B1 TaC by rSCAN => density of states within about 0.2 eV of the Fermi energy 0.302 states/eV per atom, mean Fermi velocity ⟨vF⟩ 9.995 10⁵ m/s
Sr₂N in R3̄m, #166 by PBE => density of states within about 0.2 eV of the Fermi energy 0.329 states/eV per atom, mean Fermi velocity ⟨vF⟩ 4.603 10⁵ m/s
Ta3CN2 in Amm2, (010) surface, 18.5 Å film by PBEsol => density of states within about 0.2 eV of the Fermi energy 0.352 states/eV per atom
PdAg₂Au in P6̄m2, #187 by AM05 (remark: doubtful) => density of states within about 0.2 eV of the Fermi energy 0.343 states/eV per atom, mean Fermi velocity ⟨vF⟩ 9.407 10⁵ m/s
MoN in P63/mmc by BLYP => density of states within about 0.2 eV of the Fermi energy 0.435 states/eV per atom, energy per atom referenced to the P63mc structure 22.11 meV per atom
face-centered cubic Pt by AM05 => density of states within about 0.2 eV of the Fermi energy 1.743 states/eV per atom, mean Fermi velocity ⟨vF⟩ 4.430 10⁵ m/s, isotropic shear modulus μ (Hill approximation) 69.10 GPa, isotropic Young's modulus in the Voigt–Reuss–Hill (VRH) scheme 192.3 GPa, C11 367.3 GPa, C12 258.0 GPa [experiment: shear modulus 61 GPa (polycrystal, 291 K, pure, cast), Young's modulus 165 GPa (298 K), C11 346.7 GPa (single crystal, 300 K), C12 251 GPa (cubic, single crystal, 298 K)]
WC-type NbN in P-6m2 by LDA (VWN) => density of states within about 0.2 eV of the Fermi energy 0.122 states/eV per atom
L10 CuAu in P4/mmm, #123, (001) plane strained biaxially by +1.5% by RPBE => density of states within about 0.2 eV of the Fermi energy 0.264 states/eV per atom, mean Fermi velocity ⟨vF⟩ 13.75 10⁵ m/s
anti-CdI2-type Ag₂F, -1% [11̄00] uniaxial strain by r2SCAN => density of states within about 0.2 eV of the Fermi energy 0.111 states/eV per atom, free-carrier plasma energy averaged over all directions 4.792 eV, orientationally averaged ρλ figure of merit 23.41 10⁻¹⁶ Ω m², elastic strain energy 0.261 meV per atom, applied uniaxial stress (σ > 0 for tension) -0.581 GPa
ZrTi3N4 in Pm-3m by PBE => density of states within about 0.2 eV of the Fermi energy 0.417 states/eV per atom
rock-salt ScAs, pressurized to 2 GPa by r2SCAN => density of states within about 0.2 eV of the Fermi energy 0.109 states/eV per atom, free-carrier plasma energy averaged over all directions 2.713 eV, orientationally averaged ρλ figure of merit 49.58 10⁻¹⁶ Ω m²
AlB2-type VB₂, pressurized to 5 GPa by PBEsol => density of states within about 0.2 eV of the Fermi energy 0.381 states/eV per atom, mean Fermi velocity ⟨vF⟩ 5.175 10⁵ m/s, isotropic shear modulus μ (Hill approximation) 267.8 GPa, isotropic Young's modulus in the Voigt–Reuss–Hill (VRH) scheme 627.7 GPa, C11 744.0 GPa, C12 135.8 GPa [experiment: VB2 (P6/mmm) at ambient pressure: Young's modulus 510 GPa]
W₂TaTi in Cmm2, #35 by rev-vdW-DF2 => density of states within about 0.2 eV of the Fermi energy 1.133 states/eV per atom, mean Fermi velocity ⟨vF⟩ 3.640 10⁵ m/s
HfZr2NbN4 in P-6m2 by r2SCAN => density of states within about 0.2 eV of the Fermi energy 0.352 states/eV per atom, isotropic shear modulus μ (Hill approximation) 161.7 GPa, isotropic Young's modulus in the Voigt–Reuss–Hill (VRH) scheme 406.4 GPa, C11 525.9 GPa, C12 152.7 GPa, C13 149.7 GPa
SnGe in F4̄3m, #216, (001) plane strained biaxially by +1.5% by WC => density of states within about 0.2 eV of the Fermi energy 0.058 states/eV per atom, elastic strain energy 3.211 meV per atom, mean in-plane stress σ∥ (positive = tensile) 1.164 GPa
Mg₂LiP₂ in I4/mmm, #139 by rev-vdW-DF2 => density of states within about 0.2 eV of the Fermi energy 0.403 states/eV per atom
HfMoTiC in P6₃mc, #186 by PBE => density of states within about 0.2 eV of the Fermi energy 1.153 states/eV per atom
ZrHg3 in Pm-3m by LDA => density of states within about 0.2 eV of the Fermi energy 0.816 states/eV per atom, mean Fermi velocity ⟨vF⟩ 4.014 10⁵ m/s
TaHf₂C₃ in P3̄m1, #164 by optB86b-vdW => density of states within about 0.2 eV of the Fermi energy 0.232 states/eV per atom
WC-type MoP, pressurized to 4 GPa by r2SCAN => density of states within about 0.2 eV of the Fermi energy 0.359 states/eV per atom, mean Fermi velocity ⟨vF⟩ 6.579 10⁵ m/s, free-carrier plasma energy averaged over all directions 5.599 eV, in-plane Drude plasma frequency 5.274 eV, c-axis Drude plasma frequency 6.199 eV, orientationally averaged ρλ figure of merit 11.34 10⁻¹⁶ Ω m²
AlCu in P4/mmm, #123 by r2SCAN => density of states within about 0.2 eV of the Fermi energy 0.270 states/eV per atom, mean Fermi velocity ⟨vF⟩ 9.308 10⁵ m/s, free-carrier plasma energy averaged over all directions 7.635 eV, in-plane Drude plasma frequency 7.116 eV, c-axis Drude plasma frequency 8.578 eV, orientationally averaged ρλ figure of merit 9.303 10⁻¹⁶ Ω m²
Mo₂WTa in Fm3̄m, #225 by LDA => density of states within about 0.2 eV of the Fermi energy 0.461 states/eV per atom
AlB2-type ZrB₂ in P6/mmm, #191 by PBE => density of states within about 0.2 eV of the Fermi energy 0.104 states/eV per atom, free-carrier plasma energy averaged over all directions 4.355 eV, in-plane Drude plasma frequency 4.423 eV, c-axis Drude plasma frequency 4.216 eV, orientationally averaged ρλ figure of merit 23.49 10⁻¹⁶ Ω m², basal-plane resistivity scaling figure of merit (ρ0λ) 22.69 10⁻¹⁶ Ω m²
CdLi₃ (110) in Fm3̄m, #225, slab thickness = 11.6 Å by LDA => density of states within about 0.2 eV of the Fermi energy 0.465 states/eV per atom